## orthorhombic strontium platinum arsenide Sr3Pt4As4 [Immm]
r²SCAN results
reflectivity for light of wavelength 450 nm: 34 %
reflectivity for light of wavelength 550 nm: 49 %
reflectivity for light of wavelength 633 nm: 52 %
reflectivity for light of wavelength 650 nm: 53 %

## rhombohedral Mg-Ni-Ga compound MgNiGa6 [R-3m]
r²SCAN results
reflectivity for light of wavelength 450 nm: 71 %
reflectivity for light of wavelength 550 nm: 73 %
reflectivity for light of wavelength 633 nm: 65 %
reflectivity for light of wavelength 650 nm: 66 %

## monoclinic Mg-Zn-Ga compound MgZn2Ga8 [C2/m]
r²SCAN results
reflectivity for light of wavelength 450 nm: 89 %
reflectivity for light of wavelength 550 nm: 89 %
reflectivity for light of wavelength 633 nm: 88 %
reflectivity for light of wavelength 650 nm: 88 %

## orthorhombic La-Pt-Au compound LaPt2Au3 [Imm2]
r²SCAN results
reflectivity for light of wavelength 450 nm: 56 %
reflectivity for light of wavelength 550 nm: 53 %
reflectivity for light of wavelength 633 nm: 55 %
reflectivity for light of wavelength 650 nm: 56 %

## Hf4SnAsN2 [P-6m2]
r²SCAN results
reflectivity for light of wavelength 450 nm: 51 %
reflectivity for light of wavelength 550 nm: 56 %
reflectivity for light of wavelength 633 nm: 56 %
reflectivity for light of wavelength 650 nm: 55 %

## rhombohedral copper nickel fluoride CuNiF2 [R-3m]
r²SCAN+U+rVV10 results
reflectivity for light of wavelength 450 nm: 34 %
reflectivity for light of wavelength 550 nm: 31 %
reflectivity for light of wavelength 633 nm: 34 %
reflectivity for light of wavelength 650 nm: 35 %

## tetragonal Mg-Pd-Cu compound MgPd6Cu2 [P42/mnm]
r²SCAN results
reflectivity for light of wavelength 450 nm: 57 %
reflectivity for light of wavelength 550 nm: 62 %
reflectivity for light of wavelength 633 nm: 65 %
reflectivity for light of wavelength 650 nm: 66 %

## orthorhombic La-Cu compound La2Cu [Cmcm]
r²SCAN results
reflectivity for light of wavelength 450 nm: 58 %
reflectivity for light of wavelength 550 nm: 66 %
reflectivity for light of wavelength 633 nm: 68 %
reflectivity for light of wavelength 650 nm: 68 %

## tetragonal V-Pd-Pt compound VPd4Pt4 [I4/mmm]
r²SCAN results
reflectivity for light of wavelength 450 nm: 71 %
reflectivity for light of wavelength 550 nm: 75 %
reflectivity for light of wavelength 633 nm: 76 %
reflectivity for light of wavelength 650 nm: 77 %

## Sc2ZrPd5 [Pbam]
r²SCAN results
reflectivity for light of wavelength 450 nm: 44 %
reflectivity for light of wavelength 550 nm: 47 %
reflectivity for light of wavelength 633 nm: 51 %
reflectivity for light of wavelength 650 nm: 51 %

## cubic Ca-La-Rh compound CaLaRh4 [F-43m]
r²SCAN results
reflectivity for light of wavelength 450 nm: 51 %
reflectivity for light of wavelength 550 nm: 60 %
reflectivity for light of wavelength 633 nm: 70 %
reflectivity for light of wavelength 650 nm: 70 %

## tetragonal Nb-W-Mo compound NbWMo2 [P4/mmm]
r²SCAN results
reflectivity for light of wavelength 450 nm: 58 %
reflectivity for light of wavelength 550 nm: 55 %
reflectivity for light of wavelength 633 nm: 59 %
reflectivity for light of wavelength 650 nm: 60 %